We ran DFT-r2SCAN on HfNiRhAu [Pmmm] and found that its free-carrier plasma energy without interband screening is 2.49 eV, its minimum Drude plasma frequency over polarization directions is 2.31 eV, its lowest bulk plasmon energy is 13.47 eV, its opaque-surface solar absorptance α_sol is 43 %, its visible transmittance T_vis at a film thickness of 10 nm is 11 % and its spectral width of the hyperbolic regime is 0.00 eV.
We ran DFT-r2SCAN on Sc2GaN [R-3m] and found that its free-carrier plasma energy without interband screening is 4.58 eV, its minimum Drude plasma frequency over polarization directions is 3.56 eV, its lowest bulk plasmon energy is 13.73 eV, its opaque-surface solar absorptance α_sol is 51 %, its visible transmittance T_vis at a film thickness of 10 nm is 32 % and its spectral width of the hyperbolic regime is 0.00 eV.
When Mn2PtZn [F-43m, cubic] is calculated with DFT-r2SCAN, the free-carrier plasma energy without interband screening is 5.81 eV, the lowest bulk plasmon energy is 5.44 eV, the opaque-surface solar absorptance α_sol is 43 %, the visible transmittance T_vis at a film thickness of 10 nm is 31 % and the interband ε_2 averaged over 800–2500 nm is 19.
When Sc2CuGa [Fm-3m] is calculated with DFT-r2SCAN, the free-carrier plasma energy without interband screening is 3.45 eV, the lowest bulk plasmon energy is 13.69 eV, the opaque-surface solar absorptance α_sol is 50 %, the visible transmittance T_vis at a film thickness of 10 nm is 30 % and the interband ε_2 averaged over 800–2500 nm is 25.